Simulation summary

Mn3ZnC in Pm-3m, neutral Zn-site vacancy (V_Zn), Zn-rich by DFT-r2SCAN -> defect formation energy 2.8 eV
HgCd2Te3 in Cc, neutral Te vacancy, Te-rich by r2SCAN+rVV10 -> defect formation energy 1.9 eV
TaPt9Ga2 in P4/mmm, neutral Ga vacancy, 24-atom cell, from the pure elements by r2SCAN+SOC (remark: doubtful: it includes the strain energy of another functional's geometry) -> defect formation energy 2.4 eV
Mg2MnIr5B2 in P4/mbm, neutral Mn-on-Mg antisite, 40-atom cell, from the pure elements by DFT-HSE06 (remark: not the ground state; doubtful: it includes the strain energy of another functional's geometry) -> defect formation energy 0.4 eV
Sr2PdSn6 in Cmce, neutral Sr-site vacancy (V_Sr), Sr-rich by DFT-r2SCAN -> defect formation energy 3.3 eV
Sc6InGa5 in Immm, neutral Sc-on-Ga antisite (site 2 of 3), 24-atom cell, from the pure elements by DFT-r2SCAN -> defect formation energy 0.7 eV
LaIrCoO6 in P312, neutral O-site vacancy (V_O), 27-atom host supercell, chemical potentials taken from the elemental phases by DFT-r2SCAN -> defect formation energy 3.0 eV
Ca2AlO4 in I4/mmm, neutral Al vacancy, 35-atom cell, from the pure elements by DFT-r2SCAN -> defect formation energy 13.6 eV
ordered Hg0.5Zn0.5Te in Pna2_1, neutral Te-site vacancy (V_Te) (site 1 of 2), 32-atom host supercell, chemical potentials taken from the elemental phases by DFT-PBEsol -> defect formation energy 1.8 eV
Ta2W2Se7Te in Pm, neutral W-site vacancy (V_W) (next to 4 Se and 2 Te), 24-atom host supercell, chemical potentials taken from the elemental phases by OFR2 (remark: doubtful: it includes the strain energy of another functional's geometry) -> defect formation energy 2.4 eV